Simulation summary

[r²SCAN+rVV10] Cs2NaScP2 [Ibam]: rms displacement at 298 K (Cs, a) = 0.154 Å, rms displacement at 298 K (Cs, b) = 0.138 Å, rms displacement at 298 K (Cs, c) = 0.154 Å, rms displacement at 298 K (Na, a) = 0.121 Å, rms displacement at 298 K (Na, b) = 0.150 Å, rms displacement at 298 K (Na, c) = 0.135 Å
[r²SCAN+U] CrHfTaO6 [P42nm]: rms displacement at 298 K (O, c) = 0.065 Å, rms displacement at 298 K (O, perpendicular to c) = 0.074 Å
[r²SCAN+U] SrLaMnTaO6 [Pc]: rms displacement at 298 K (O, a) = 0.088 Å, rms displacement at 298 K (O, b) = 0.090 Å, rms displacement at 298 K (O, c) = 0.089 Å
[r²SCAN+rVV10] calcium zinc antimonide Ca₂ZnSb₂ [Ibam, #72]: rms displacement at 298 K (Ca, a) = 0.120 Å, rms displacement at 298 K (Ca, b) = 0.116 Å, rms displacement at 298 K (Ca, c) = 0.117 Å, rms displacement at 298 K (Zn, a) = 0.109 Å, rms displacement at 298 K (Zn, b) = 0.112 Å, rms displacement at 298 K (Zn, c) = 0.116 Å
[r²SCAN] SrHBr [P4/nmm, #129]: rms displacement at 298 K (Sr, c) = 0.122 Å, rms displacement at 298 K (Sr, perpendicular to c) = 0.096 Å, rms displacement at 298 K (H, c) = 0.163 Å, rms displacement at 298 K (H, perpendicular to c) = 0.159 Å, rms displacement at 298 K (Br, c) = 0.125 Å, rms displacement at 298 K (Br, perpendicular to c) = 0.113 Å
[r²SCAN] RbBO₂ [R3̄c, #167]: rms displacement at 298 K (Rb, c) = 0.151 Å, rms displacement at 298 K (Rb, perpendicular to c) = 0.134 Å, rms displacement at 298 K (B, c) = 0.151 Å, rms displacement at 298 K (B, perpendicular to c) = 0.107 Å, rms displacement at 298 K (O, c) = 0.189 Å, rms displacement at 298 K (O, perpendicular to c) = 0.113 Å
[r²SCAN+rVV10] Sc2VTe4 [Cm]: rms displacement at 298 K (Sc, a) = 0.094 Å, rms displacement at 298 K (Sc, b) = 0.097 Å, rms displacement at 298 K (Sc, c) = 0.100 Å, rms displacement at 298 K (V, a) = 0.097 Å, rms displacement at 298 K (V, b) = 0.101 Å, rms displacement at 298 K (V, c) = 0.097 Å
[r²SCAN] intermetallic BaAu [Pnma, #62]: rms displacement at 298 K (Ba, a) = 0.129 Å, rms displacement at 298 K (Ba, b) = 0.128 Å, rms displacement at 298 K (Ba, c) = 0.125 Å, rms displacement at 298 K (Au, a) = 0.135 Å, rms displacement at 298 K (Au, b) = 0.142 Å, rms displacement at 298 K (Au, c) = 0.143 Å
[r²SCAN] Ag₂MgSiS₄ [I4̄2m, #121]: rms displacement at 298 K (Ag, c) = 0.146 Å, rms displacement at 298 K (Ag, perpendicular to c) = 0.195 Å, rms displacement at 298 K (Mg, c) = 0.140 Å, rms displacement at 298 K (Mg, perpendicular to c) = 0.120 Å, rms displacement at 298 K (Si, c) = 0.102 Å, rms displacement at 298 K (Si, perpendicular to c) = 0.097 Å
[r²SCAN] Zn₂MoO₄(SeO₃) [P2₁, #4]: rms displacement at 298 K (Se, a) = 0.097 Å, rms displacement at 298 K (Se, b) = 0.097 Å, rms displacement at 298 K (Se, c) = 0.097 Å, rms displacement at 298 K (O, a) = 0.127 Å, rms displacement at 298 K (O, b) = 0.133 Å, rms displacement at 298 K (O, c) = 0.132 Å
[r²SCAN+rVV10] ordered BaI₁.₅Br₀.₅ [C2/m, #12]: rms displacement at 298 K (Br, a) = 0.151 Å, rms displacement at 298 K (Br, b) = 0.157 Å, rms displacement at 298 K (Br, c) = 0.164 Å
[r²SCAN+rVV10] BaSrCa₂Sb₂O [I4mm, #107]: rms displacement at 298 K (Sb, c) = 0.093 Å, rms displacement at 298 K (Sb, perpendicular to c) = 0.090 Å, rms displacement at 298 K (O, c) = 0.115 Å, rms displacement at 298 K (O, perpendicular to c) = 0.090 Å